Computed values

| Crystal | Symmetry | Case | Method | Remark | Midgap formation energy [eV] |
|---|---|---|---|---|---|
| brannerite-type MgV2O6 | C2/m | interstitial O, in the growth that favours it most | r2SCAN with HSE06 band edges | - | 2.69 |
| tetragonal Sr₄Se₃S | P4/mmm | Sr monovacancy (V_Sr), site 1b at 0 0 0.5, in the growth that favours it most | r2SCAN+rVV10 with HSE06 band edges | - | 1.18 |
| orthorhombic BaPdS₂ | Cmcm | substitutional P impurity at the S site (P_S), in the growth that favours it most | r2SCAN+rVV10 with HSE06 band edges | - | 2.15 |
| anatase (TiO₂) | - | substitutional Zr impurity at the Ti site (Zr_Ti), in the growth that favours it most | r2SCAN with HSE06 band edges | further charges may be stable | 0.46 |